DFT results

B2 RuAl by LDA+SOC => unit cell volume 25.95 Å³, number of atoms in the cell 2
Si9Ge3N16 (P1) by PET-OMat-S (machine-learned potential) => unit cell volume 312.7 Å³, number of formula units Z 1
InS (indium(II) sulfide) (I4/mmm, tetragonal) by r2SCAN+rVV10 => unit cell volume 176.0 Å³, number of formula units Z 4
rutile-type silicon(IV) oxide by r²SCAN => unit cell volume (6 atoms) 46.75 Å³